DFT results

| Compound | Space group | Method | Result |
|---|---|---|---|
| MnFeCo14 intermetallic | Cmmm | r2SCAN meta-GGA | field gradient Vzz (Mn) -0.57 ×10²¹ V/m²; field gradient's asymmetry (Mn) 0.20; quadrupole coupling size (Mn) 4.51 MHz; highest NQR line (Mn) 1.34 MHz; field gradient Vzz (Fe) -1.82 ×10²¹ V/m²; field gradient's asymmetry (Fe) 0.41 |
| CdAt2 | R-3m | r²SCAN shifted to the HSE06 gap + SOC | theoretical onset above band gap 0.26 eV; onset of direct absorption at 10 per μm 2.68 eV; direct absorption at 589 nm 4.9 per μm; efficiency of an ideal solar cell 0.5 μm thick by direct absorption 24.2 % |
| molybdenum iridium silicide (MoIrSi) | Pnma | r2SCAN meta-GGA | nearest neighbours (Ir–Si) 2.35 Å; nearest neighbours (Mo–Si) 2.53 Å |
| In4GaBi | Immm | r2SCAN meta-GGA | quadrupole coupling size (Bi) 137 MHz; highest NQR line (Bi) 22.5 MHz |